PrBe13 in Fm-3c; r2SCAN; states at the Fermi level per eV per atom of its element (Pr 5d): 0.62
TaMoSi in P-62m; PET-OMat-S (machine-learned potential) (remark: without LO-TO splitting); highest zone-center phonon: 449 cm-1